r²SCAN gives cubic disodium tungstate a Na root mean square displacement (1D RMSD) at 298 K of 0.108 Å, a W root mean square displacement (1D RMSD) at 298 K of 0.079 Å and an O root mean square displacement (1D RMSD) at 298 K of 0.102 Å.

r2SCAN+U+rVV10 predicts that potassium lead chromium chloride (K2PbCrCl6) (P-1) has a ΔE_hull of 51 meV per atom, a ρ_calc of 3.28 g/cm3 and a formation energy E_f calculated with spin–orbit coupling (SOC) of -1.663 eV atom⁻¹.

r²SCAN predicts that Mg2(SO3)(SO4) (P-1) has a ΔE(VB1–VB2) of 0.01 eV.

GGA-PBEsol predicts that Heusler Mn2VAl (Fm-3m) has a shear elastic modulus of 110 GPa and a Young's modulus of 280 GPa.